r2SCAN meta-GGA run on V₂NbTlO₈ (Pnma) finished: electric field gradient Vzz at Tl = -5.95 ×10²¹ V/m², EFG asymmetry parameter η at the Tl site = 0.96, electric field gradient Vzz at Nb = -2.07 ×10²¹ V/m², EFG asymmetry parameter η at the Nb site = 0.53, absolute value of eQV_zz/h at the niobium nucleus = 16.0 MHz, highest Nb NQR frequency = 2.60 MHz
r2SCAN meta-GGA run on In₂Sr₃Ge₄ (C2/m) finished: solar absorptance of an opaque sample = 51 %, visible light transmittance of a 10 nm film = 20 %, hyperbolic bandwidth = 0.00 eV, interband ε2 averaged over 800–2500 nm = 13
r2SCAN + spin-orbit coupling run on LaAuTe2 (P-421m) finished: energy separation of the spin-split valence bands = 44 meV, spin-splitting coefficient αVB = 0.93 eV Å, conduction-band spin splitting = 7 meV, conduction-band spin-splitting coefficient α = 0.39 eV Å
r2SCAN meta-GGA run on Ni₃TiCa₂As₄ (P4̄m2) finished: net spin moment = 0.03 μ_B/atom
r2SCAN+U run on Fe₄OF₆ (C2/c) finished: dNN(Fe–O) = 1.94 Å, dNN(Fe–F) = 1.99 Å
r2SCAN+U+rVV10 run on VTiKCl₆ (C2/c) finished: formation enthalpy = -1.89 eV/atom
r2SCAN+rVV10 with HSE06 band edges run on I41/amd ScPO4(100) on Fm-3m GeTe(110) finished: valence band offset ΔEv (positive if lower in the substrate) = -4.48 eV, conduction band offset ΔEc (positive if lower in the substrate) = 1.95 eV
HSE06+D3 run on PtSn₂S₆ (C2/m) finished: shortest Sn nearest-neighbour distance = 2.538 Å, first-shell Sn bond distance (max.) = 2.564 Å